orthorhombic AlB3P2Sb2 (Cmm2) was studied in LDA, where its energy of formation equals 0.2 eV per atom.
Within r2SCAN, monoclinic C4Na2O8Sn (C2/c) is found to have an electrons per atom (filled shells, Sn 5s) of 1.8, a band centre from the valence band top (filled shells, Sn 5s) of -3.35 eV, an electrons per atom (filled shells, Sn 5p) of 1.1, a band centre from the valence band top (filled shells, Sn 5p) of -3.49 eV, an electrons per atom (filled shells, C 2p) of 1.9 and a band centre from the valence band top (filled shells, C 2p) of -6.95 eV.
Within r2SCAN+rVV10 with HSE06 band edges, F-43m SiC(110) on F-43m InAs(110), fit 2 is found to have a valence offset (film less substrate) of -1.07 eV and a conduction offset (film less substrate) of 0.859 eV.
CsFeCr2O8 (P-3) was studied in r2SCAN+U, where its energy above hull equals 0.0 meV/atom and its density equals 3.49 g/cm³.
Within r2SCAN, orthorhombic Ag5BaSn2 (Immm) is found to have a permittivity at 633 nm (ε1) of -5.4 and a permittivity at 633 nm (ε2) of 15.
Within r2SCAN, RbCr8O16 (P4/n) is found to have a theoretical band gap of 0.0 eV.
Zr2Nb2Si3 (C2/m) was studied in PBEsol, where its elastic Debye temperature equals 430.5 K.
Within r2SCAN+rVV10 with HSE06 band edges, Zn vacancy in ZnIn2Te3Se (P1) (remark: further charges may be stable) is found to have a zero phonon line (electron capture at charge -1) of 0.80 eV, a relaxation energy (electron capture at charge -1) of 0.26 eV, a mean phonon energy (electron capture at charge -1) of 15 meV, a lower bound on the Huang Rhys factor (electron capture at charge -1) of 17.8, a classical barrier to nonradiative capture (electron capture at charge -1) of 0.28 eV and an emission peak if radiative (electron capture at charge -1) of 0.54 eV.
tetragonal Cl3FrPb (P4/mbm) was studied in r2SCAN+rVV10, where its volume equals 35 Å³ per atom.
a tetragonal Cl2FRb(110) slab (P4/mmm) (thickness t = 8.4 Å) was studied in r2SCAN, where its surface energy equals 0.1 J/m².
paraelectric LiNbO3 was studied in r2SCAN, where its electron density of states mass equals 2.5 m_e, its effective density of conduction states at 300 K equals 1e+20 per cm³, its distance to the next conduction band equals 0.00 eV, its hole mass equals 2.7 m_e, its hole density of states mass equals 7.6 m_e and its effective density of valence states at 300 K equals 5.2e+20 per cm³.
A F dopant on a S site (F_{S}) in tetragonal Ag2BInS4 (I-4) was studied in r2SCAN with HSE06 band edges, where its transition level above valence band (+1/-1) equals 1.10 eV and its transition level below conduction band (+1/-1) equals 1.05 eV.